Calculated properties

compound & symmetry & functional & gap slope with pressure [meV/GPa] & calculated gap slope with log volume [eV] & calculated least direct gap slope with log volume [eV] & hydrostatic bulk modulus [GPa] \\
\hline
Ba$_4$Ga$_2$Te$_2$S$_5$ & P4/mbm & r2SCAN+rVV10 & -2.3 & 0.10 & 0.16 & 42.1 \\